First-principles data

compound, space group, method, remark, result
CoRuB2, "P2_1/m, No. 11", WC, -, conventional cell volume 68.90 Å³; number of formula units Z 2; volume per atom 8.613 Å³
PtTaS4, "P2/m, No. 10", PBE+D3(BJ), -, conventional cell volume (6 atoms) 114.6 Å³
CdMg5O6, "P4/mmm, No. 123", MACE-MPA-0 (machine-learned potential), -, conventional cell volume 126.1 Å³; number of formula units Z 1; volume per atom 10.51 Å³
AlScY2O6, "P-6m2, No. 187", PBEsol, -, conventional cell volume 125.2 Å³; number of atoms in the cell 10
Al4As3P, "Pm, No. 6", PBE, -, conventional cell volume 189.7 Å³; number of formula units Z 1
CsPO3, "C222_1, No. 20", r²SCAN, -, conventional cell volume 385.2 Å³; number of formula units Z 4; volume per atom 19.26 Å³
diamond cubic Sn, -, TM, -, conventional cell volume 274.8 Å³; number of atoms in the cell 8
Pb2Sn2Ni, "Immm, No. 71", SOGGA11, -, conventional cell volume 263.3 Å³; number of formula units Z 2
CrCuBr4, "P2/m, No. 10", rVV10, -, conventional cell volume (Z = 1) 149.0 Å³; volume per atom 24.83 Å³
portlandite CaO2H2, -, r2SCAN0, -, conventional cell volume 53.65 Å³; number of atoms in the cell 5
Lu3NbO7, Cmcm, SCAN+rVV10, doubtful: the cell isn't fully relaxed, conventional cell volume 541.9 Å³; number of atoms in the cell 44
Ti4ZrSr5O15, "P4/mmm, No. 123", r²SCAN, -, conventional cell volume 310.8 Å³; number of formula units Z 1
GaAl3Mg2O8, "R-3m, No. 166", SevenNet-l3i5 (machine-learned potential), -, conventional cell volume (hexagonal axes) 420.2 Å³; number of formula units Z 3
Au2AgPt, "P2/m, No. 10", PBE, -, conventional cell volume 206.9 Å³; number of atoms in the cell 12
AuMgAs, "P6_3mc, No. 186", PET-MAD-S 1.6 (machine-learned potential), -, conventional cell volume (6 atoms) 116.4 Å³
CuTi3, "I4/mmm, No. 139", OFR2, -, conventional cell volume 122.3 Å³; number of formula units Z 2